Within r2SCAN meta-GGA, Ti8CoGa2 (space group Immm) is found to have an average Bader charge of Ti of 0.75 e, an average Bader charge of Co of -2.36 e and an average Bader charge of Ga of -1.80 e.
V₃Mn₆Al₂Ga (space group Immm, #71) was studied in DFT (PBEsol) (remark: doubtful), where its ΔE_mix vs. Fm3̄m VMn₂Ga and Fm3̄m VMn₂Al equals -1.329 meV per atom, its Poisson's ratio (Hill) equals 0.285, its v_L (polycrystal) equals 7.028 km/s, its shear sound speed (polycrystalline) equals 3.855 km/s and its θ_D^el equals 561.9 K.
Vanadium substituting for Cu in YCuOSe (space group P4/nmm, #129) (in the growth that favours it most) was studied in r²SCAN with HSE06 band edges, where its formation energy (charge +1, Fermi level at VBM) equals 1.94 eV, its formation energy (charge 0, Fermi level at VBM) equals 3.39 eV, its formation energy (charge -1, Fermi level at VBM) equals 5.27 eV and its formation energy (charge -2, Fermi level at VBM) equals 7.63 eV.
Within r²SCAN with HSE06 band edges, F on O's site in Ba2LaTaO6 (space group C2/m) (site 4i at 0.27 0 0.2, in the growth that favours it most) (remark: further charges may be stable) is found to have a formation energy (charge +1, Fermi level at VBM) of -3.38 eV, a formation energy (charge 0, Fermi level at VBM) of 1.46 eV and a formation energy (charge -1, Fermi level at VBM) of 7.13 eV.
Within r²SCAN+rVV10, La₅RuTe₂ (space group Pbam, #55) is found to have an unscreened free-carrier plasma energy ħω_p of 1.98 eV, a smallest principal Drude plasma energy ħω_p of 1.55 eV, a lowest plasmon frequency of 11.86 eV, a −Re(ε)/Im(ε) at a wavelength of 633 nm of 0.13, a fraction of incident sunlight absorbed by an opaque specimen of 44 % and a T_lum (film thickness 10 nm) of 37 %.
Within PET-OMat-S (machine-learned potential), Hf₄AuSnN₂ (space group P6̄m2, #187) is found to have a ΔH_f of -1.11 eV/atom.
Within harmonic phonons (r²SCAN, with PBEsol+U's Born charges), NiPtF6 (space group R-3) is found to have a lowest optical phonon frequency ω_opt(Γ) in r2SCAN (< 0 if imaginary) of 159 cm⁻¹, a maximum Γ-point phonon frequency ω_max (r²SCAN, no non-analytic term correction) of 587 cm⁻¹, a lowest wavenumber of the cell-doubling phonons calculated with r2SCAN (negative if imaginary) of 75 cm⁻¹, a frequency of the most unstable phonon mode from r2SCAN (negative, or 0 if all modes are stable) of 0 cm⁻¹, a highest r2SCAN phonon frequency of 637 cm⁻¹ and an average phonon frequency (r2SCAN) of 313 cm⁻¹.
Within HSE06 hybrid DFT, BiV₃O₉ (space group C222₁, #20) is found to have a clamped-ion dielectric permittivity ε(∞) of 4.14, a refractive index of 2.03, a birefringence Δn of 0.090, a sub-gap reflectivity R of 0.116 and an electronic contribution to the polarizability of 24.3 Å³ per formula unit.
Within r2SCAN meta-GGA, a small hole polaron in Ba₃W₂O₉ (space group R3̄c, #167) is found to have a trapping energy of 0.82 eV, a height of the level above the top of the valence band of 2.22 eV and a structural distortion energy ΔE_dist of 1.40 eV.
Within r2SCAN meta-GGA, FeRh₂Cu (space group P4/mmm, #123) is found to have a shortest Fe–Rh bond length of 2.57 Å and a shortest Rh–Cu bond length of 2.57 Å.
Within HSE06 hybrid DFT, Cs₂MgZn₂S₄ (space group C2/m, #12) is found to have a calculated E_g^dir of 3.96 eV and a calculated fundamental gap including spin–orbit effects of 3.95 eV.
GdNiAl₄ (space group Cmcm, #63) was studied in DFT (PBEsol), where its current-weighted average electron MFP ⟨ℓ⟩ at 300 K equals 9.4 nm and its magnitude of the current spin polarization equals 0.0 %.